## Cu2Tl2SiS4 in No. 15
r2SCAN+rVV10 results
net magnetisation: 0.00 μB per formula unit

## Ti2Ta in No. 227
DFT-PBEsol results
remark: another spin order may be lower
total spin moment: 1.46 μB/formula unit

## Y6LiCs5Se12 in No. 150
r2SCAN+rVV10 results
total spin moment per formula unit: 0.00 μB

## BiBa2 in No. 139
r2SCAN+rVV10 results
magnetic moment: 0.00 μB/formula unit